DFT results

Crystal & Symmetry & Method & Result \\
\hline
InTaF6 & R-3m & r²SCAN & V_zz at the In nucleus 2.15 ×10²¹ V/m²; asymmetry parameter η of the In EFG tensor 0.00; size of the In NMR quadrupolar coupling C_Q 40.0 MHz; highest In NQR frequency 6.67 MHz; V_zz at the Ta nucleus -4.45 ×10²¹ V/m²; asymmetry parameter η of the Ta EFG tensor 0.00 \\
K2IrBr4Cl2 & C2/m, monoclinic & r²SCAN+rVV10 & V_zz at the K nucleus -0.26 ×10²¹ V/m²; asymmetry parameter η of the K EFG tensor 0.86; size of the K NMR quadrupolar coupling C_Q 0.372 MHz; highest K NQR frequency 0.208 MHz; V_zz at the Cl nucleus 20.1 ×10²¹ V/m²; asymmetry parameter η of the Cl EFG tensor 0.33 \\
La3Cu2In4 & C2/m, monoclinic & r²SCAN & V_zz at the Cu nucleus 6.72 ×10²¹ V/m²; asymmetry parameter η of the Cu EFG tensor 0.12; size of the Cu NMR quadrupolar coupling C_Q 35.7 MHz; highest Cu NQR frequency 17.9 MHz \\
NaCuUS3 & Cmcm & r²SCAN & V_zz at the Na nucleus -0.27 ×10²¹ V/m²; asymmetry parameter η of the Na EFG tensor 0.93; size of the Na NMR quadrupolar coupling C_Q 0.676 MHz; highest Na NQR frequency 0.384 MHz; V_zz at the Cu nucleus 0.58 ×10²¹ V/m²; asymmetry parameter η of the Cu EFG tensor 0.13 \\
V4CoRh4 & I4/mmm, tetragonal & r²SCAN & V_zz at the V nucleus -0.70 ×10²¹ V/m²; asymmetry parameter η of the V EFG tensor 0.08; size of the V NMR quadrupolar coupling C_Q 0.877 MHz; highest V NQR frequency 0.188 MHz; V_zz at the Co nucleus -3.65 ×10²¹ V/m²; asymmetry parameter η of the Co EFG tensor 0.00 \\
MnFe2Pd9 & P4/mmm, tetragonal & r²SCAN & V_zz at the Mn nucleus 0.23 ×10²¹ V/m²; asymmetry parameter η of the Mn EFG tensor 0.00; size of the Mn NMR quadrupolar coupling C_Q 1.84 MHz; highest Mn NQR frequency 0.551 MHz; V_zz at the Fe nucleus -0.10 ×10²¹ V/m²; asymmetry parameter η of the Fe EFG tensor 0.00 \\
Rh4Zn3As & P4/mmm & r²SCAN & V_zz at the Rh nucleus 3.90 ×10²¹ V/m²; asymmetry parameter η of the Rh EFG tensor 0.94; V_zz at the As nucleus 1.03 ×10²¹ V/m²; asymmetry parameter η of the As EFG tensor 0.00; size of the As NMR quadrupolar coupling C_Q 7.77 MHz; highest As NQR frequency 3.89 MHz \\
Na6PdP2 & R-3m & r²SCAN & V_zz at the P nucleus 0.80 ×10²¹ V/m²; asymmetry parameter η of the P EFG tensor 0.00 \\
W3Mn3C & Fd-3m, cubic & r²SCAN & V_zz at the W nucleus -12.1 ×10²¹ V/m²; asymmetry parameter η of the W EFG tensor 0.96; V_zz at the C nucleus 0.12 ×10²¹ V/m²; asymmetry parameter η of the C EFG tensor 0.00 \\
LaZn2Ga5 & Immm & r²SCAN & V_zz at the La nucleus 6.57 ×10²¹ V/m²; asymmetry parameter η of the La EFG tensor 0.29; size of the La NMR quadrupolar coupling C_Q 32.7 MHz; highest La NQR frequency 6.96 MHz; V_zz at the Zn nucleus 1.99 ×10²¹ V/m²; asymmetry parameter η of the Zn EFG tensor 0.33 \\
PbCoHBP2O9 & P-1 & r²SCAN+U & V_zz at the Pb nucleus -7.84 ×10²¹ V/m²; asymmetry parameter η of the Pb EFG tensor 0.90; V_zz at the Co nucleus 9.20 ×10²¹ V/m²; asymmetry parameter η of the Co EFG tensor 0.31; size of the Co NMR quadrupolar coupling C_Q 93.4 MHz; highest Co NQR frequency 19.8 MHz \\
C8H16Cl3N4S2Sb & P-1, triclinic & r²SCAN+rVV10 & V_zz at the Sb nucleus -19.8 ×10²¹ V/m²; asymmetry parameter η of the Sb EFG tensor 0.58; size of the Sb NMR quadrupolar coupling C_Q 259 MHz; highest Sb NQR frequency 73.6 MHz \\
BaLa3S4 & P63/mmc & r²SCAN+rVV10 & V_zz at the Ba nucleus -9.18 ×10²¹ V/m²; asymmetry parameter η of the Ba EFG tensor 0.00; size of the Ba NMR quadrupolar coupling C_Q 52.4 MHz; highest Ba NQR frequency 26.2 MHz \\
Cr2Rh2N & R-3m & r²SCAN & V_zz at the N nucleus -0.26 ×10²¹ V/m²; asymmetry parameter η of the N EFG tensor 0.74; size of the N NMR quadrupolar coupling C_Q 0.130 MHz; highest N NQR frequency 0.122 MHz \\
Ra2MnGe2O7 & P-421m & r²SCAN+U & V_zz at the Ra nucleus -19.6 ×10²¹ V/m²; asymmetry parameter η of the Ra EFG tensor 0.62; V_zz at the Mn nucleus 5.41 ×10²¹ V/m²; asymmetry parameter η of the Mn EFG tensor 0.00; size of the Mn NMR quadrupolar coupling C_Q 43.2 MHz; highest Mn NQR frequency 12.9 MHz \\
CsLi2Br2Cl & Cmcm & r²SCAN+rVV10 & V_zz at the Cs nucleus 3.93 ×10²¹ V/m²; asymmetry parameter η of the Cs EFG tensor 0.26; size of the Cs NMR quadrupolar coupling C_Q 0.326 MHz; highest Cs NQR frequency 0.069 MHz; V_zz at the Li nucleus 0.061 ×10²¹ V/m²; asymmetry parameter η of the Li EFG tensor 0.59 \\